{"formula": "orthorhombic Al₃CoRu₂", "sg": "Fmmm, No. 69", "case": "Zn_Al (next to 2 Co and 6 Ru), 1 out of 12", "xc": "DFT-PBEsol", "substitution energy [eV]": 1.59}